{"formula": "intermetallic LaMgPd4", "sg": "F-43m", "xc": "r²SCAN", "principal EFG component Vzz at the La site [×10²¹ V/m²]": 0.00, "principal EFG component Vzz at the Mg site [×10²¹ V/m²]": 0.00, "principal EFG component Vzz at the Pd site [×10²¹ V/m²]": -8.64, "electric field gradient asymmetry η at the palladium nucleus": 0.00, "Pd quadrupolar coupling constant CQ (absolute value) [MHz]": 138, "maximum palladium nuclear quadrupole resonance (NQR) frequency [MHz]": 41.4}
{"formula": "neodymium copper germanide (NdCu2Ge2)", "sg": "I4/mmm", "case": "(112) face", "xc": "r²SCAN", "surface energy σ [J/m2]": 1.29}
{"formula": "lithium iron titanium oxide (Li2FeTiO4)", "sg": "Cc", "xc": "r2SCAN+U", "DOS effective mass md* of the conduction band [m_e]": 3.8, "300 K effective density of conduction-band states NC [per cm³]": 1.8e+20, "CB1–CB2 separation within the CBM spin channel [eV]": 0.00, "hole effective mass [m_e]": 28, "m*_DOS,h [m_e]": 15, "effective density of states in the valence band at 300 K [per cm³]": 1.4e+21}
{"formula": "C13H19ClINO", "sg": "P-1", "xc": "r2SCAN+rVV10", "principal EFG component Vzz at the Cl site [×10²¹ V/m²]": 35.3, "electric field gradient asymmetry η at the chlorine nucleus": 0.10, "Cl quadrupolar coupling constant CQ (absolute value) [MHz]": 69.7, "maximum chlorine nuclear quadrupole resonance (NQR) frequency [MHz]": 34.9}
{"formula": "Al2(CN2)3", "sg": "R-3c", "case": "O replacing N, in equilibrium with the phases into which the crystal would decompose", "xc": "r2SCAN with HSE06 band edges", "remark": "further charges may be stable", "defect formation energy ΔHD,q (q = +1, EF = EV) [eV]": -0.14, "defect formation energy ΔHD,q (q = 0, EF = EV) [eV]": 2.72, "defect formation energy ΔHD,q (q = -1, EF = EV) [eV]": 5.67}
{"formula": "P63/mmc Sc2O2S (0001)/Pm-3m BaSnO3 (100)", "xc": "r2SCAN+rVV10 with HSE06 band edges", "barrier height for holes going from Sc2O2S to BaSnO3 [eV]": 1.32, "barrier height for electrons going from BaSnO3 to Sc2O2S [eV]": 1.98}
{"formula": "CaMn2Si4O12", "sg": "P1", "xc": "r2SCAN+U", "net magnetization [μB/atom]": 0.00}
{"formula": "Sr2Fe2Bi2N", "sg": "C2/m", "xc": "MGGAC", "remark": "not the ground state", "calculated Eg [eV]": 0.00}
{"formula": "manganese iridium cobalt germanide (MnIrCoGe)", "sg": "F-43m", "case": "at 6 GPa", "xc": "r2SCAN-L", "atomic volume [A^3/atom]": 12.8}
{"formula": "cesium potassium osmium oxide (Cs2K3OsO6)", "sg": "C2/m", "xc": "r²SCAN", "me* at 4° from a [m_e]": 2.8, "electron effective mass at 4° from c* [m_e]": 9.4, "me* along b [m_e]": 20}
{"formula": "lead sulfide (PbS3)", "sg": "P21/m", "case": "free carriers (electrons)", "xc": "r2SCAN + spin-orbit coupling", "remark": "The undoped crystal's own electrons and holes change the coefficient by 10 μV/K or more up to 10¹⁸ per cm³ at 600 K and up to 10¹⁹ at 900 K, and the second set's often at heavier doping and lower temperature too. Those values hang on the gap, and on giving electrons and holes the same relaxation time. r2SCAN usually makes a gap too narrow. HSE06 gives these bands a gap of 0.60 eV", "(PF/τ)_max (300 K) [×10¹⁰ W/(m K² s)]": 5.3, "(PF/τ)_max (600 K) [×10¹⁰ W/(m K² s)]": 14, "(PF/τ)_max (900 K) [×10¹⁰ W/(m K² s)]": 22}
{"formula": "I41/a CaMoO4(001) on P-3m1 Ge2Sb2Te5(0001)", "xc": "r2SCAN+rVV10", "ideal work of separation [J/m2]": 0.28, "minimum atom–atom distance between film and substrate [Å]": 3.21, "interfacial dipole energy [eV]": 0.24}
{"formula": "lanthanum scandium oxide (La3ScO6)", "sg": "R-3", "case": "(11-23) face", "xc": "r²SCAN", "surface energy σ [J/m2]": 0.99}
{"formula": "ScMgRh4Ga2", "sg": "P4/mmm", "xc": "r²SCAN", "B0 [GPa]": 178}
{"formula": "barium lanthanum tantalum oxide (Ba2LaTaO6)", "sg": "C2/m", "case": "Zr replacing La", "xc": "DD-RSH-CAM", "(1+/0) defect level above the top of the valence band [eV]": 6.11, "(1+/0) defect level below the bottom of the conduction band [eV]": 0.19}
{"formula": "C10H32CuN2O14P4", "sg": "P-1", "xc": "HSE", "maximum absolute local magnetic moment on Cu (atomic-sphere integration) [μB]": 0.79}